Simulation summary

Task: estimate the DFT-r2SCAN result for NbZr2C in #63 (+3% biaxial strain in the (010) plane, other dimensions held).
Answer: lowest zone-center optical phonon frequency (negative if imaginary) -82.91 cm⁻¹

Q: What does DFT-r2SCAN give for MgS2 in Pa-3 (+1% biaxial strain in the (001) plane)?
A: The lowest zone-center optical phonon frequency (negative if imaginary) is 126.5 cm⁻¹, the lattice thermal conductivity at room temperature, averaged over x, y and z is 10.62 W/mK and the average lattice thermal conductivity of the isotopically pure crystal at room temperature is 10.88 W/mK.

Task: estimate the DFT-r2SCAN result for BaCaZn2Si2 in #164.
Answer: lowest zone-center optical phonon frequency (negative if imaginary) 84.17 cm⁻¹

Q: What does SG4 give for wurtzite BeO (+2% uniaxial strain along [1-100], other dimensions held)?
A: The lowest zone-center optical phonon frequency (negative if imaginary) is 321.3 cm⁻¹, the one-third of the trace of the high-frequency dielectric tensor is 3.146 and the long-wavelength index of refraction (isotropic average) is 1.774.
Experimentally, unstrained BeO (P63mc) has an electronic permittivity of 2.95 (square of refractive index). Experimentally, unstrained BeO (bromellite (wurtzite type), P63mc) has a refractive index of 1.719 (at 589 nm).

Task: estimate the DFT-PBEsol result for ZrTi2PdO in #140.
Answer: lowest zone-center optical phonon frequency (negative if imaginary) 81.60 cm⁻¹, e-ph resistivity at room temperature (I ∥ ab) 58.62 μΩ-cm, phonon contribution to the c-axis resistivity at room temperature 50.72 μΩ-cm, e-ph coupling constant 0.436 and mean free path of electrons at room temperature 3.025 nm

Task: estimate the r²SCAN+D3(BJ)-ATM result for layered LiNbO2 (+2% biaxial strain in the (10-10) plane).
Answer: lowest zone-center optical phonon frequency (negative if imaginary) 62.81 cm⁻¹, one-third of the trace of the high-frequency dielectric tensor 8.257 and long-wavelength index of refraction (isotropic average) 2.873

Q: What does PET-MAD-S 1.6 (machine-learned potential) give for Cd2Si2PSbAs2 in C2 (+1% uniaxial strain along [010])?
A: The lowest zone-center optical phonon frequency (negative if imaginary) is 49.05 cm⁻¹.

Q: What does PET-MAD-S 1.6 (machine-learned potential) give for stannite-type Cu2HgSnTe4 (+2.25% biaxial strain in the (001) plane)?
A: The lowest zone-center optical phonon frequency (negative if imaginary) is 39.79 cm⁻¹.